DFT results

At the PBEsol level, SrPt2Ge (space group P63/mmc) shows a conventional cell volume of 171.2 Å³ and a number of formula units Z of 2. According to SevenNet-l3i5 (machine-learned potential), MnCr2CoGe2 (space group P3m1, trigonal) (remark: not the ground state) has a conventional cell volume of 74.59 Å³ and a number of formula units Z of 1. At the r²SCAN level, RaNb2Xe5F22 (space group Fmmm, orthorhombic) shows a conventional cell volume (Z = 4) of 2393 Å³. At the PET-OMat-S (machine-learned potential) level, Ir2CoPdSi2 (space group P3m1, trigonal) shows a conventional cell volume (12 atoms) of 161.1 Å³.